PtNiSi2 (space group Pmn21, No. 31); PBEsol; volume of the unit cell: 107.5 Å³; number of atoms in the cell: 8
Al5Ge (space group Cmmm, No. 65); r²SCAN; volume of the unit cell: 195.2 Å³; number of atoms in the cell: 12; volume per atom: 16.26 Å³